With r²SCAN, we obtain for BaAu2(SO4)4 [C2/m, No. 12] (for T = 300 K) a volumetric heat capacity at constant volume of 1.63 MJ/(m³ K).
With r²SCAN, we obtain for bütschliite K2Ca(CO3)2 (for T = 300 K) a volumetric heat capacity at constant volume of 2.06 MJ/(m³ K).
Calculations on SrB12H12 [P31c, No. 159] (for T = 600 K) with r²SCAN yield a volumetric heat capacity at constant volume of 2.77 MJ/(m³ K).